First-principles data

- La3Pt2Ga3 [No. 63]: r2SCAN unscreened Drude ħω_p 3.07 eV, minimum unscreened plasma energy over polarizations 2.37 eV, lowest bulk plasmon energy 12.75 eV, plasmonic quality factor −ε_1/ε_2 at 633 nm 0.58, solar absorptance α_s (opaque) 42 %, T_vis of a 10 nm film 40 %
- AgNi5Te8 [No. 216]: r2SCAN unscreened Drude ħω_p 3.42 eV, lowest bulk plasmon energy 17.32 eV, plasmonic quality factor −ε_1/ε_2 at 633 nm 0.35, solar absorptance α_s (opaque) 40 %, T_vis of a 10 nm film 36 %, ⟨ε_2^inter⟩ (800–2500 nm) 38
- TiPd2Au2 [No. 12]: r2SCAN unscreened Drude ħω_p 3.93 eV, minimum unscreened plasma energy over polarizations 3.69 eV, solar absorptance α_s (opaque) 41 %, T_vis of a 10 nm film 14 %, energy width ΔE of the hyperbolic window 0.00 eV, ⟨ε_2^inter⟩ (800–2500 nm) 31
- PdSn [No. 194]: r2SCAN unscreened Drude ħω_p 7.36 eV, minimum unscreened plasma energy over polarizations 5.98 eV, lowest bulk plasmon energy 13.62 eV, plasmonic quality factor −ε_1/ε_2 at 633 nm 0.60, solar absorptance α_s (opaque) 29 %